monoclinic InGa3AlAs2Sb3 (Cm), under an applied pressure of 1.5 GPa
functional: hybrid DFT (HSE06)
lowest optical phonon frequency at Γ (imaginary shown as negative): 42.46 cm-1

orthorhombic Ba2Cu3S5 (Cmmm)
functional: DFT (r2SCAN)
lowest optical phonon frequency at Γ (imaginary shown as negative): 33.26 cm-1

tetragonal AuNi2Zn (I-4m2)
functional: DFT (PBEsol)
lowest optical phonon frequency at Γ (imaginary shown as negative): 129.4 cm-1

PdSe2Br6 (P-1), at 3 GPa
functional: r2SCAN+D3(BJ)
lowest optical phonon frequency at Γ (imaginary shown as negative): 48.60 cm-1

BaMgSe2O6 (R-3)
functional: DFT (PBEsol)
lowest optical phonon frequency at Γ (imaginary shown as negative): 59.50 cm-1
mean electronic dielectric constant ε_∞: 3.491
directionally averaged long-wavelength refractive index: 1.868
birefringence n_∥ − n_⊥ relative to the optic axis: -0.144

tetragonal TiIr
functional: GAM
lowest optical phonon frequency at Γ (imaginary shown as negative): 228.9 cm-1

orthorhombic SiSSe (Ima2), under an applied pressure of 8 GPa
functional: r2SCAN+D3(BJ)
lowest optical phonon frequency at Γ (imaginary shown as negative): 124.1 cm-1

rhombohedral Cd2HgO3 (R-3m)
functional: SevenNet-0 (machine-learned potential)
lowest optical phonon frequency at Γ (imaginary shown as negative): 59.31 cm-1